Calculated properties

Rh4B (space group Cmcm)
functional: r²SCAN
total spin moment: 0.00 μB per formula unit

MnNb2O6 (space group P42/mnm)
functional: r²SCAN+U
total spin moment: 0.00 μB per formula unit